| crystal | symmetry | method | result |
|---|---|---|---|
| monoclinic GaAl₂S₃ | C2/m, #12 | r²SCAN+D3(BJ) | hole mass (harmonic mean over directions) 1.317 m_e |
| ThOS | P4/nmm | r²SCAN + spin-orbit coupling | undoped Seebeck coefficient (a, 900 K) -266 μV/K; undoped Seebeck coefficient (c, 900 K) 51 μV/K |